Computed values

crystal; symmetry; case; theory; calculated band gap [eV]; measured
V2Rh3In; No. 123; -; r²SCAN; 0.00; -
Rb2AgO(NO3); No. 25; -; r²SCAN; 0.49; -
BaCaTaN3; Cc; -; HSE; 3.42; -
AgMg3Se4; I-42m; -; r²SCAN+rVV10; 0.00; -
SnBrI; No. 62; +1.5% biaxial strain in the (001) plane, other dimensions held; GW (G0W0@HSE06); 3.64; -
ordered Mg0.75Zn0.25S; No. 166; on the lattice of Mg3ZnSe4; HISS+SOC; 3.00; -
Ca7Pt2Au2; Imm2; -; r²SCAN; 0.00; -
epsilon-FeSi; No. 198; -; WC; 0.16; band gap 0.06 eV (ε, B20)